DFT results

Rb₂Pr₂USe₆ [C2/m] by r2SCAN+rVV10 → unit-cell volume (Z = 2) 765.6 Å³, volume per atom 34.80 Å³
Nb₂AgC [R3̄m] by SevenNet-0 (machine-learned potential) → unit-cell volume (hexagonal axes) 190.2 Å³, number of atoms in the cell 12, volume per atom 15.85 Å³
Ti₆PtPd [Pm3̄] by LDA → unit-cell volume 120.9 Å³, number of atoms in the cell 8
In2AlSb3 [Fmmm] by SevenNet-l3i5 (machine-learned potential) → unit-cell volume (Z = 4) 655.8 Å³
spinel magnesium gallate [Fd3̄m] by SG4 → unit-cell volume 584.3 Å³, number of atoms in the cell 56, volume per atom 10.43 Å³
CdMn₃Te₄ [P3̄m1] by MACE-MPA-0 (machine-learned potential) → unit-cell volume (8 atoms) 206.6 Å³
Li₈PbO₆ (octalithium plumbate) [R3̄] by PBEsol → unit-cell volume (hexagonal axes, 45 atoms) 415.1 Å³, volume per atom 9.224 Å³
Ga₇N₃Sb₂As₂ [P1] by PBEsol → unit-cell volume 254.0 Å³, number of formula units Z 1, volume per atom 18.14 Å³
Pr₂Co₉B₆ [R3̄m] by PBE → unit-cell volume (hexagonal axes) 583.9 Å³, number of atoms in the cell 51
CaLaCo2Si4 [Amm2] by HSE06 → unit-cell volume (Z = 2) 274.1 Å³, volume per atom 17.13 Å³
In₃Si₂₃ [Pm3̄n] by r²SCAN → unit-cell volume (52 atoms) 1058 Å³
GaAlS₃ [Cc] by HSE06 → unit-cell volume (Z = 4) 444.2 Å³